First-principles data

- Zr5Sn3Si in P63/mcm, #193: r²SCAN+rVV10 a* − b* -3.8
- Y5Sb3 in P63/mcm, #193: r²SCAN a* − b* 3.5